[PET-MAD-S 1.6 (machine-learned potential)] LaNa₂SbSe₄ [P2/m]: lowest zone-centre optic mode frequency (negative when imaginary) = -50.94 cm⁻¹
[DFT (r2SCAN)] ZnAuTa [P4/nmm]: formation energy per atom = -0.12 eV per atom
[DFT (r2SCAN)] Zn₁₁AgLa [C2/m]: ρλ along the worst axis = 21.1 ×10⁻¹⁶ Ω m²
[DFT (r2SCAN)] FeSi-type RuGe: shear modulus = 89.7 GPa, E = 232 GPa, Poisson's ratio = 0.29, D_calc = 10.1 g/cm^3, hydrostatic bulk modulus = 187 GPa, universal anisotropy index A^U = 0.80
[r2SCAN+rVV10] InTl₃K₂Br₆ [C2/m]: formation energy per atom = -1.23 eV per atom
[hybrid DFT (HSE06)] Li₃BS₃ [Pnma], N substituting for S, Wyckoff position 8d at (0.08, 0.59, 0.24): E(+/0) - E_VBM = 0.98 eV, E_CBM - E(+/0) = 3.16 eV, E(0/−) - E_VBM = 1.62 eV, E_CBM - E(0/−) = 2.51 eV
[DFT (r2SCAN)] ZnRhCoGe [F4̄3m]: computed bandgap energy = 0.00 eV
[r2SCAN with HSE06 band edges] CuBO₂ [I4̄2d], Cu vacancy defect, in the growth limit that most favours this defect (remark: further charges may be stable; Its formation energy is below zero at every Fermi level, so either the crystal takes up this defect in bulk, or a competing phase that would limit it isn't listed): defect formation energy ΔH_D,q (q = 0, E_F = E_V) = -1.13 eV, defect formation energy ΔH_D,q (q = -1, E_F = E_V) = -0.02 eV
[PBEsol+DMFT] Mo₄TiNb [Cmmm]: largest persistent d-electron local moment in the paramagnet = 0.079 Bohr magnetons, max. instantaneous d moment = 1.752 Bohr magnetons, quasiparticle mass enhancement factor m*/m_b = 1.105
[r2SCAN+rVV10] C3H4N6O [P21/c]: electron effective mass along an axis tilted 14 degrees from [101] = 3.8 m_e, electron effective mass along [010] = 4.5 m_e, electron effective mass along an axis tilted 21 degrees from [101̄] = 8.7 m_e
[DFT (r2SCAN)] InCuF₆ [R3̄], absolute temperature 600 K: median free path ℓ of the phonons that carry heat = 16 nm, median heat-carrier speed = 3.2 km s⁻¹, κ-weighted median phonon relaxation time = 5.2 ps
[DFT (r2SCAN)] film of Ca₅Si₃ on SiGe(001): γ_int = 0.00135 J m-2
[hybrid DFT (HSE06)] CsMgIrCl6 [P312]: computed minimum direct band gap = 3.949 eV
[hybrid DFT (HSE06)] CaGeO₃ wollastonite, interstitial Ca (remark: further charges may be stable): E(2+/0) - E_VBM = 3.87 eV, E_CBM - E(2+/0) = 1.62 eV
[hybrid DFT (HSE06)] Bi₂In₄Ba [C2/m]: lowest zone-centre optic mode frequency (negative when imaginary) = 26.15 cm⁻¹
[r2SCAN+U] monoclinic Mo₉O₂₆ [P2/c]: net magnetic moment μ = 0.00 μB/atom
[DFT (r2SCAN)] Zn₂Ni₉V [P4/mmm]: mean Bader charge on vanadium atoms = 1.17 e, mean Bader charge on nickel atoms = -0.20 e, mean Bader charge on zinc atoms = 0.31 e
[DFT (r2SCAN)] Cr₂WV [Fm3̄m]: colour parameter L* = 82, a* = -2, colour coordinate b* = 2, C* = 2
[rVV10] C4Cl3CoO4Pb [R3]: CBM effective mass = 1.97 m_e
[DFT (r2SCAN)] Ga₄In₃ [I4/mmm]: unscreened plasma energy of the conduction electrons = 9.93 eV, minimum Drude plasma frequency over polarization directions = 8.47 eV, ħω of the lowest plasmon = 12.23 eV, localized surface plasmon resonance quality factor −ε_1/ε_2 at 633 nm = 2.9, fraction of incident sunlight absorbed by an opaque specimen = 8 %, visible light transmission (VLT) through a 10 nm film = 11 %
[r2SCAN+rVV10] C₁₈H₂₂CuN₄O₈ [P1̄]: average QTAIM atomic volume of N = 11.8 Å^3, average QTAIM atomic volume of H = 5.0 Å^3, average QTAIM atomic volume of Cu = 10.8 Å^3, average QTAIM atomic volume of C = 8.3 Å^3, average QTAIM atomic volume of O = 16.7 Å^3
[DFT (r2SCAN)] Zn₃Ta₂Hf₄C₃ [C2/c]: minimum Ta–C interatomic distance = 2.14 angstrom, minimum Hf–C interatomic distance = 2.26 angstrom, Zn–Zn nearest-neighbor distance = 2.66 angstrom
[r2SCAN+D3(BJ)] C10H4Br2N4S4 [P21/c], at 2 GPa (remark: without LO-TO splitting): maximum zone-center phonon frequency (no LO-TO splitting) = 3250 cm⁻¹
[DFT (r2SCAN)] Ni₄Zr [C2/m]: computed bandgap energy = 0.00 eV